CdZn4Te5 in P3m1 by r²SCAN+rVV10 and r²SCAN => average energy of the polar longitudinal-optic modes 24 meV
monoclinic palladium selenate in C2/c by r2SCAN => average energy of the polar longitudinal-optic modes 67 meV
monoclinic barium zinc pyrovanadate in P2$_1$/c by r2SCAN => average energy of the polar longitudinal-optic modes 39 meV